DFT results

RhCo3Ni2Pt6 (I4/mmm) | MACE-MPA-0 (machine-learned potential) | shear modulus (VRH average): 101.3 GPa | isotropic Young's modulus in the Voigt–Reuss–Hill (VRH) scheme: 265.9 GPa | elastic constant C11: 344.9 GPa | elastic constant C12: 197.6 GPa | elastic constant C13: 189.6 GPa | elastic constant C33: 298.7 GPa
BaScSnF (P4/nmm) | vdW-DF3-opt2 | shear modulus (VRH average): 20.82 GPa | isotropic Young's modulus in the Voigt–Reuss–Hill (VRH) scheme: 53.30 GPa | elastic constant C11: 76.62 GPa | elastic constant C12: 27.30 GPa | elastic constant C13: 31.48 GPa
Al₅NP₃Sb (Cm, no. 8) | SevenNet-l3i5 (machine-learned potential) | shear modulus (VRH average): 34.68 GPa | isotropic Young's modulus in the Voigt–Reuss–Hill (VRH) scheme: 90.59 GPa | maximum zone-centre phonon frequency ω_max of the modelled cell: 544.6 1/cm | VRH Poisson's ratio: 0.306 | v_L (polycrystal): 6.348 km s⁻¹ | polycrystalline transverse sound velocity: 3.355 km s⁻¹
PdRb₂F₃Br (Amm2, no. 38) | PBEsol | shear modulus (VRH average): 9.38 GPa | isotropic Young's modulus in the Voigt–Reuss–Hill (VRH) scheme: 24.04 GPa | VRH Poisson's ratio: 0.282 | v_L (polycrystal): 2.654 km s⁻¹ | polycrystalline transverse sound velocity: 1.463 km s⁻¹